First-principles data

Within DFT (r2SCAN), Mg2CuZn3 (P63/mmc, No. 194) is found to have a total spin moment of 0.00 μB per formula unit.

AgCd2GaS4 (Pmn21, No. 31) was studied in DFT (r2SCAN), where its magnetic moment per formula unit equals 0.00 μB.

Within hybrid DFT (HSE06), CsY3O5 (Pnma, No. 62) is found to have a magnetic moment of 0.00 μB per formula unit.

Within r2SCAN+rVV10, YP8I3 (P-1) is found to have a total magnetization per formula unit of 0.00 μB.

Rb3LiSi4 (P213) was studied in r2SCAN+rVV10, where its magnetic moment equals 0.00 μB/formula unit.

K3SrCe2O6 (C2/m, No. 12) was studied in r2SCAN+U, where its total magnetic moment equals 1.00 μB/formula unit.

W2VSe6 (C2/m) was studied in r2SCAN+rVV10 (remark: another spin order may be lower), where its magnetic moment equals 0.88 μB per formula unit.

Within DFT (r2SCAN), Ba2Pd9Sb3 (C2/c, No. 15) is found to have a net magnetic moment of 0.00 μB/formula unit.

CaPtSi (P213, No. 198) was studied in DFT (r2SCAN), where its M_tot equals 0.00 μB per formula unit.

Within DFT (r2SCAN), Fe4CoAl2 (I4/mmm) is found to have a total magnetic moment of 9.47 μB per formula unit.

Tl2In2Cr2O7 (P-3m1) was studied in DFT (r2SCAN) (remark: another spin order may be lower), where its magnetic moment equals 2.12 μB per formula unit.

Tl3CrO4 (Imm2, No. 44) was studied in r2SCAN+U, where its magnetic moment equals 1.00 μB/formula unit.

BaCoO2H (P4/mmm, No. 123) was studied in DFT (PBEsol) (remark: another spin order may be lower), where its net moment per formula unit equals 1.99 μB.

Within DFT (PBE), La2MgHfO6 (I4/m) is found to have a total spin moment per formula unit of 0.00 μB.

Within DFT-LDA, CoSO (P3m1, No. 156) is found to have a total magnetic moment of 0.36 μB per formula unit.

Within DFT (PBE), Cs2MnCl4 (P21/m) is found to have a total spin moment of 0.00 μB per formula unit.

Within vdW-DF-cx, RuCoNi (P3m1) (remark: another spin order may be lower) is found to have a M_tot of 1.53 μB per formula unit.

Hg6Tl (R-3, No. 148) was studied in r2SCAN+rVV10, where its magnetic moment per formula unit equals 0.00 μB.

Ca3AsBr3 (Pm-3m, No. 221) was studied in DFT (r2SCAN), where its total magnetization per formula unit equals 0.00 μB.

CsMn2AsPo (Cmcm, No. 63) was studied in r2SCAN+rVV10, where its net magnetic moment equals 0.00 μB per formula unit.

Ca5Si3 (I4/mcm, No. 140) was studied in DFT (r2SCAN), where its total magnetization per formula unit equals 0.00 μB.

Within DFT (r2SCAN), SrCaIr2Fe2Sn4 (C222, No. 21) (remark: not the ground state) is found to have a magnetic moment of 6.07 μB per formula unit.

CoAg3Ti3Al (C222, No. 21) was studied in DFT (PBEsol) (remark: another spin order may be lower), where its net magnetic moment equals 1.79 μB per formula unit.

Within r2SCAN+rVV10, Bi2SbAsO8 (P21, No. 4) is found to have a total spin moment of 0.00 μB per formula unit.

Cs2AgHgF6 (P42/mnm, No. 136) was studied in DFT (r2SCAN), where its total magnetic moment equals 0.00 μB/formula unit.

Within WC, L12 Fe3Pt is found to have a magnetic moment of 8.49 μB/formula unit.

CsScMnI6 (P312, No. 149) was studied in DFT (PBEsol) (remark: another spin order may be lower), where its net moment equals 5.00 μB/formula unit.

Cs4Li3TaAs4 (I-42m, No. 121) was studied in optB86b-vdW, where its net magnetic moment equals 0.00 μB/formula unit.

La3Al2MoO9 (P-3m1, No. 164) was studied in r2SCAN+U, where its total spin moment per formula unit equals 0.00 μB.

K2Pu3O8(TeO3)2 (P-1, No. 2) was studied in DFT (r2SCAN), where its total spin moment equals 6.00 μB per formula unit.

Within r2SCAN+U, BaCuFeF6 (Pnma) (remark: the magnetic order is undecided) is found to have a total magnetic moment of 5.00 μB/formula unit.

Within hybrid DFT (HSE06), Zn2AlIn2MnS8 (C2/m, No. 12) (remark: another spin order may be lower) is found to have a net moment of 4.00 μB/formula unit.